Simulation summary

Compound & Symmetry & System & Theory & Mean initial-state O 1s core-level binding energy [eV] & Initial-state ΔEB of O 1s (max − min over sites) [eV] \\
\hline
Li4UO5 & I4/m & element: O & r²SCAN, initial state alone & 526.67 & 0.14 \\
rhombohedral calcium uranate & - & element: O & r²SCAN, initial state alone & 526.47 & 0.20 \\